Computed values

Task: estimate the r²SCAN result for tetragonal AuCo2Y3 (P4/mmm, tetragonal).
Answer: average Bader volume of Y 15.8 Å³, average Bader volume of Co 23.9 Å³ and average Bader volume of Au 29.1 Å³

Task: estimate the r²SCAN result for orthorhombic LaSi3N5 (P212121, orthorhombic).
Answer: average Bader volume of La 19.3 Å³, average Bader volume of Si 3.2 Å³ and average Bader volume of N 15.6 Å³

Q: What does r2SCAN+rVV10 give for NbIrSe4 (Pmn21)?
A: The average Bader volume of Ir is 16.7 Å³, the average Bader volume of Nb is 12.7 Å³ and the average Bader volume of Se is 25.4 Å³.

Task: estimate the r²SCAN result for monoclinic Ni3Ti4Sc2N3 (C2/c, monoclinic).
Answer: average Bader volume of Sc 10.6 Å³, average Bader volume of Ti 9.2 Å³, average Bader volume of Ni 18.2 Å³ and average Bader volume of N 11.8 Å³

Task: estimate the r2SCAN+rVV10 result for monoclinic Tm2NCl3 (C2/m, monoclinic).
Answer: average Bader volume of Tm 13.7 Å³, average Bader volume of N 16.2 Å³ and average Bader volume of Cl 27.7 Å³

Task: estimate the r²SCAN result for V3S5 (P-1).
Answer: average Bader volume of V 9.3 Å³ and average Bader volume of S 22.8 Å³

Task: estimate the r²SCAN result for orthorhombic Pt5Rh6Co (Immm, orthorhombic).
Answer: average Bader volume of Co 10.0 Å³, average Bader volume of Rh 13.7 Å³ and average Bader volume of Pt 15.8 Å³

Q: What does r²SCAN give for cubic ZrCa6O8 (Fm-3m, cubic)?
A: The average Bader volume of Ca is 11.9 Å³, the average Bader volume of Zr is 9.9 Å³ and the average Bader volume of O is 16.8 Å³.

Q: What does r²SCAN give for monoclinic Cd3NaRbO4 (Cm, monoclinic)?
A: The average Bader volume of Rb is 24.9 Å³, the average Bader volume of Na is 8.6 Å³, the average Bader volume of Cd is 18.2 Å³ and the average Bader volume of O is 16.3 Å³.

Task: estimate the r²SCAN result for rhombohedral Sn2Pd3Ca2 (R3m, rhombohedral).
Answer: average Bader volume of Ca 13.0 Å³, average Bader volume of Pd 23.0 Å³ and average Bader volume of Sn 27.3 Å³

Q: What does r2SCAN+rVV10 give for C11H4Cl2F3N5O3S4 (P-1)?
A: The average Bader volume of F is 15.9 Å³.

Task: estimate the r2SCAN+rVV10 result for monoclinic Ag3RbTeSe (C2/m, monoclinic).
Answer: average Bader volume of Rb 28.8 Å³, average Bader volume of Ag 20.2 Å³, average Bader volume of Te 36.9 Å³ and average Bader volume of Se 32.1 Å³